Simulation summary

formula  symmetry  theory  result
F7NbSn  P21/m  r2SCAN+rVV10  calculated direct gap E_g^dir 3.58 eV; calculated band gap including spin-orbit coupling 3.50 eV
AsP  P21/m  r2SCAN+rVV10  optical reflectivity R at 450 nm 36 %; optical reflectivity R at 550 nm 34 %; optical reflectivity R at 633 nm 34 %; optical reflectivity R at 650 nm 34 %